Computed values

When GeLa<sub>2</sub>Pd<sub>4</sub>Zn<sub>3</sub> (space group P-4m2, tetragonal) is calculated with DFT-r2SCAN, the Drude plasma frequency is 3.82 eV, the rms electron group velocity at E<sub>F</sub> is 4.70 ×10⁵ m/s, the ρ<sub>0</sub> × λ is 17.0 ×10⁻¹⁶ Ω m², the min. plasma freq. is 2.76 eV, the largest intraband plasma frequency is 4.25 eV and the ρ<sub>0λ</sub> along the best axis is 14.1 ×10⁻¹⁶ Ω m².

When Cu2MgGeTe4 (space group I-42m) is calculated with DFT-r2SCAN, the E<sub>form</sub> is -0.3 eV atom⁻¹.

We ran DFT-r2SCAN on MgSbF5 (space group P21/c) (at 300 K) and found that its median free path ℓ of the phonons that carry heat is 9.5 nm, its median v<sub>g</sub> (heat carriers) is 2.2 km s⁻¹ and its median relaxation time τ of the heat carriers is 3.9 ps.

We ran N12 on a palladium atom occupying a cobalt lattice site in CoSi<sub>4</sub> (space group I4/mmm, tetragonal) (1 out of 5) and found that its D(E) averaged from about 0.4 eV below to about 0.4 eV above E<sub>F</sub> is 0.272 states/eV per atom.